First-principles data

With DFT-HSE06, we obtain for CB electrons in NaDySe2 (R-3m, rhombohedral) a Seebeck coefficient at 300 K (doping 1e+18 per cm³) of -519 μV/K, a Seebeck coefficient at 300 K (doping 1e+19 per cm³) of -323 μV/K, a Seebeck coefficient at 300 K (doping 1e+20 per cm³) of -143 μV/K and a Seebeck coefficient at 300 K (doping 1e+21 per cm³) of -38 μV/K.
Calculations on electrons in La2SiO5 (P21/c) with r2SCAN+SOC yield a Seebeck coefficient at 300 K (doping 1e+18 per cm³) of -587 μV/K, a Seebeck coefficient at 300 K (doping 1e+19 per cm³) of -393 μV/K, a Seebeck coefficient at 300 K (doping 1e+20 per cm³) of -228 μV/K and a Seebeck coefficient at 300 K (doping 1e+21 per cm³) of -121 μV/K.
Calculations on holes in ZnIn2Se2S2 (P1, triclinic) with HSE06+SOC yield a Seebeck coefficient at 300 K (doping 1e+18 per cm³) of 462 μV/K, a Seebeck coefficient at 300 K (doping 1e+19 per cm³) of 271 μV/K, a Seebeck coefficient at 300 K (doping 1e+20 per cm³) of 122 μV/K and a Seebeck coefficient at 300 K (doping 1e+21 per cm³) of 54 μV/K.
With r2SCAN+SOC, we obtain for CB electrons in TaS5 (P21/m, monoclinic) (remark: The undoped crystal's own electrons and holes change the coefficient by 10 μV/K or more up to 10²¹ per cm³ at 300 K, up to 10²¹ at 600 K and up to 10²¹ at 900 K, and the second set's often at heavier doping and lower temperature too. Those values hang on the overlap, and on giving electrons and holes the same relaxation time. r2SCAN can close a real gap. HSE06 gives these bands no gap) a Seebeck coefficient at 300 K (doping 1e+18 per cm³) of -6 μV/K, a Seebeck coefficient at 300 K (doping 1e+19 per cm³) of -6 μV/K, a Seebeck coefficient at 300 K (doping 1e+20 per cm³) of -6 μV/K and a Seebeck coefficient at 300 K (doping 1e+21 per cm³) of -3 μV/K.
Calculations on electrons in diopside (CaMgSi2O6) (C2/c) with HSE06+SOC yield a Seebeck coefficient at 300 K (doping 1e+18 per cm³) of -389 μV/K, a Seebeck coefficient at 300 K (doping 1e+19 per cm³) of -199 μV/K and a Seebeck coefficient at 300 K (doping 1e+20 per cm³) of -62 μV/K.
With r2SCAN+SOC, we obtain for electrons in CuPtAsS2 (Cmc21) (remark: The undoped crystal's own electrons and holes change the coefficient by 10 μV/K or more up to 10²⁰ per cm³ at 300 K, up to 10²⁰ at 600 K and up to 10²¹ at 900 K, and the second set's often at heavier doping and lower temperature too. Those values hang on the overlap, and on giving electrons and holes the same relaxation time. r2SCAN can close a real gap. HSE06 gives these bands a gap of 0.43 eV) a Seebeck coefficient at 300 K (doping 1e+18 per cm³) of -30 μV/K, a Seebeck coefficient at 300 K (doping 1e+19 per cm³) of -36 μV/K, a Seebeck coefficient at 300 K (doping 1e+20 per cm³) of -71 μV/K and a Seebeck coefficient at 300 K (doping 1e+21 per cm³) of -59 μV/K.
Calculations on electrons in CsSi(P2O7)F (P21) with r2SCAN+SOC yield a Seebeck coefficient at 300 K (doping 1e+18 per cm³) of -411 μV/K, a Seebeck coefficient at 300 K (doping 1e+19 per cm³) of -220 μV/K and a Seebeck coefficient at 300 K (doping 1e+20 per cm³) of -72 μV/K.
Calculations on holes in Na6Ge2S7 (C2/c, monoclinic) with r2SCAN+SOC (remark: The holes are so heavy that they may hop rather than move in bands, which the calculation assumes) yield a Seebeck coefficient at 300 K (doping 1e+18 per cm³) of 701 μV/K, a Seebeck coefficient at 300 K (doping 1e+19 per cm³) of 503 μV/K, a Seebeck coefficient at 300 K (doping 1e+20 per cm³) of 305 μV/K and a Seebeck coefficient at 300 K (doping 1e+21 per cm³) of 119 μV/K.